| Formula | Symmetry | Method | Volume of the conventional unit cell [Å³] | Number of formula units Z |
|---|---|---|---|---|
| Ca3Cr2Si3O12 | Ia-3d | rVV10 | 1776 | 8 |